| Compound | Space group | Functional | Result |
|---|---|---|---|
| GaTl₃K₂Br₆ | C2/m, No. 12 | r2SCAN+rVV10 | average Bader volume of K 21.4 Å³; average Bader volume of Tl 33.1 Å³; average Bader volume of Ga 25.4 Å³; average Bader volume of Br 41.3 Å³ |
| Cd₃FeY₁₀ | P6₃/mmc, No. 194 | r2SCAN meta-GGA | average Bader volume of Y 24.0 Å³; average Bader volume of Fe 35.3 Å³; average Bader volume of Cd 38.1 Å³ |
| C₈H₁₆N₄O₂ | P2₁/c, No. 14 | r2SCAN+rVV10 | average Bader volume of C 6.8 Å³; average Bader volume of H 5.8 Å³; average Bader volume of O 13.5 Å³; average Bader volume of N 11.1 Å³ |
| BiLaK₂S₄ | P2/m, No. 10 | r2SCAN+rVV10 | average Bader volume of K 21.1 Å³; average Bader volume of La 21.2 Å³; average Bader volume of Bi 22.6 Å³; average Bader volume of S 33.9 Å³ |
| CrFrF₄ | P6̄2m, No. 189 | r2SCAN+U | average Bader volume of Fr 37.5 Å³; average Bader volume of Cr 7.5 Å³; average Bader volume of F 14.9 Å³ |
| La₆Sb₃As₂Te | C2/m, No. 12 | r2SCAN+rVV10 | average Bader volume of La 24.0 Å³; average Bader volume of Sb 43.8 Å³; average Bader volume of As 37.8 Å³; average Bader volume of Te 42.0 Å³ |
| C₆H₁₈N₂O₆P₂ | P2₁/c, No. 14 | r2SCAN+rVV10 | average Bader volume of C 8.7 Å³; average Bader volume of H 5.0 Å³; average Bader volume of P 3.3 Å³; average Bader volume of O 17.8 Å³; average Bader volume of N 8.8 Å³ |
| BaN2 | I4/mmm | r2SCAN meta-GGA | average Bader volume of Ba 25.2 Å³; average Bader volume of N 15.4 Å³ |
| K₄IBr₂Cl | Imma, No. 74 | r2SCAN+rVV10 | average Bader volume of K 22.2 Å³; average Bader volume of I 57.7 Å³; average Bader volume of Br 48.5 Å³; average Bader volume of Cl 43.2 Å³ |
| C₁₂H₁₁CdN₉O₃ | C2, No. 5 | r2SCAN+rVV10 | average Bader volume of Cd 14.5 Å³; average Bader volume of C 8.9 Å³; average Bader volume of O 16.9 Å³; average Bader volume of N 17.9 Å³; average Bader volume of H 4.6 Å³ |
| CdHgTe₂ | Pnma, No. 62 | r2SCAN+rVV10 | average Bader volume of Hg 31.4 Å³; average Bader volume of Cd 25.7 Å³; average Bader volume of Te 44.2 Å³ |
| Tl2CaCl4 | Pbca | r2SCAN+rVV10 | average Bader volume of Tl 33.9 Å³; average Bader volume of Ca 12.8 Å³; average Bader volume of Cl 33.6 Å³ |